Computed values

| Formula | Space group | Case | Functional | Result | lab value |
|---|---|---|---|---|---|
| MgNiGe | Pnma, No. 62 | - | r2SCAN | average linear TEC at T = 100 K 8.4 10⁻⁶/K; average linear TEC at T = 200 K 12.9 10⁻⁶/K; average linear TEC at T = 300 K 14.2 10⁻⁶/K; average linear TEC at T = 400 K 14.7 10⁻⁶/K; average linear TEC at T = 500 K 14.9 10⁻⁶/K; average linear TEC at T = 700 K 15.2 10⁻⁶/K | - |
| BaMgAl | Pnma, No. 62 | - | r2SCAN | bare conduction-electron plasma energy Ep 2.88 eV; unscreened plasma energy (minimum over polarisation directions) 2.63 eV; lowest plasmon frequency 10.07 eV; −ε′/ε″ (633 nm) 0.15; percentage of solar radiation absorbed by an opaque slab 44 %; daylight transmission at 10 nm thickness 26 % | - |
| Ca2InGe | Amm2, No. 38 | - | r2SCAN | spectral reflectance R(λ) at 450 nm 46 %; spectral reflectance R(λ) at 550 nm 44 %; spectral reflectance R(λ) at 633 nm 50 %; spectral reflectance R(λ) at 650 nm 49 % | - |
| Ca3YAl8 | P3m1 | - | r2SCAN | avg. Bader charge (Ca) 1.26 e; avg. Bader charge (Y) 1.42 e; avg. Bader charge (Al) -0.65 e | - |
| Fm-3m Au(111) on P-3m1 HfSe2(0001) | - | - | r2SCAN+rVV10 | d_min (film–substrate) 2.94 Å; interface dipole 0.288 eV | - |
| demicheleite-(Br) (BiSBr) | Pnma | at 300 K | r2SCAN+rVV10 | cubic anharmonic force as a percentage of the harmonic force at classical thermal displacements 17; % of heat-carrying phonon scattering from 4ph processes 12; coherence contribution to lattice thermal conductivity in percent 8 | - |
| α-Ni2P2O7 | P21/c | - | r2SCAN+U | shear elastic modulus 66.6 GPa; tensile modulus 172 GPa; Poisson ratio (ν) 0.29; crystal density 4.09 g/cc; bulk modulus of elasticity 135 GPa; universal anisotropy index (5G_V/GR + KV/KR − 6) 0.47 | Ni2P2O7 (β, C2/m): density = 4.1698 g/cm³ (single crystal, 853 K, X-ray density, high-temperature Weissenberg X-ray) |
| Ti4CrN4 | I4/m, No. 87 | +3.6% biaxial (001) strain at constant perpendicular cell length | PBEsol+DMFT | long-time d-shell moment in the paramagnet (maximum over sites) 2.561 μB; highest instantaneous on-site magnetic moment of the d electrons 3.048 μB | - |